Calculated properties

[r2SCAN] SnTiBa2O6 (#123): volume of the unit cell = 134.3 Å³, number of formula units Z = 1
[PBEsol] Al5SbAs4 (#160): volume of the conventional unit cell (hexagonal axes) = 724.3 Å³, number of formula units Z = 3
[HSE06] ordered Hf0.5Ti1.5Ge (#107): unit cell volume (12 atoms) = 202.7 Å³
[SevenNet-l3i5 (machine-learned potential)] ThCr2Si2-type Pd2BaAs2 (#139): cell volume V (Z = 2) = 219.4 Å³